First-principles data

Q: What does optPBE-vdW give for L21 CeAu₂In (remark: doubtful: the run may have ended in a false, metastable or unconverged electronic or spin state)?
A: The near-Fermi-level density of states (DOS, window half-width ≈ 0.2 eV) is 1.997 states/eV per atom, the mean carrier speed at the Fermi energy is 1.849 10⁵ m/s and the largest on-site spin moment is 0.000 μ_B.

Q: What does GGA-PBEsol give for the (11-20) surface of LaRu (P63/mmc) (9.7 Å film) (remark: doubtful)?
A: The near-Fermi-level density of states (DOS, window half-width ≈ 0.2 eV) is 0.671 states/eV per atom.

Q: What does HSE give for orthorhombic Sc₂ZrCoCu₂Al₃ (#38)?
A: The near-Fermi-level density of states (DOS, window half-width ≈ 0.2 eV) is 0.687 states/eV per atom.

Q: What does r²SCAN give for ZrVCu2Ga4 (P4mm)?
A: The near-Fermi-level density of states (DOS, window half-width ≈ 0.2 eV) is 0.507 states/eV per atom.

Task: estimate the r²SCAN result for rhombohedral Hf₂V₃Co (#166) (at 10 GPa).
Answer: near-Fermi-level density of states (DOS, window half-width ≈ 0.2 eV) 0.655 states/eV per atom

Q: What does r²SCAN give for TaNbCo4Mo2 (P-4m2) (+1.5% biaxial strain in the (001) plane)?
A: The near-Fermi-level density of states (DOS, window half-width ≈ 0.2 eV) is 1.296 states/eV per atom, the ΔE vs. the undeformed cell is 3.243 meV per atom and the mean in-plane normal stress in the tension-positive convention is 3.119 GPa.

Task: estimate the TPSS result for Mg5Pd4Ni (P4/mmm) (remark: doubtful).
Answer: near-Fermi-level density of states (DOS, window half-width ≈ 0.2 eV) 0.330 states/eV per atom

Q: What does HSE give for rhombohedral Hf₂GaC (#166) (on the lattice of Ti2GaC)?
A: The near-Fermi-level density of states (DOS, window half-width ≈ 0.2 eV) is 0.253 states/eV per atom and the mean carrier speed at the Fermi energy is 6.122 10⁵ m/s.